| Crystal | Symmetry | Functional | Result |
|---|---|---|---|
| CaFeRhGe2 | I-4m2 | r²SCAN | number of electrons in occupied 4p states per Ge atom 3.3; occupied Ge 4p band center relative to the Fermi level -3.35 eV |
| tetragonal YFeCoSi2 | #119 | r²SCAN | R(450 nm) 38 %; R(550 nm) 39 %; R(633 nm) 48 %; R(650 nm) 49 % |
| tetragonal Y2CuAu4Ga3 | #115 | r²SCAN | ωp 4.86 eV; r.m.s. Fermi speed 5.82 ×10⁵ m/s; interconnect figure of merit ρλ 12.9 ×10⁻¹⁶ Ω m²; minimum unscreened plasma frequency 3.50 eV; largest intraband plasma frequency 5.41 eV; ρ0λ along the best axis 10.3 ×10⁻¹⁶ Ω m² |
| orthorhombic Cu3GaTe4 | #31 | r2SCAN+rVV10 | rigidity modulus 16 GPa; Young's modulus (Y) 44 GPa |